Formula & Space group & Method & Result \\
\hline
Mn$_{2}$TiTe$_{6}$ & C2/m & r2SCAN+rVV10 & total magnetic moment per atom 0.70 μB per atom \\
C$_{3}$H$_{6}$N$_{14}$O$_{2}$ & P$\bar{1}$ & r2SCAN+rVV10 & average QTAIM charge of C 1.30 e; average QTAIM charge of H 0.53 e; average QTAIM charge of O -0.66 e; average QTAIM charge of N -0.41 e \\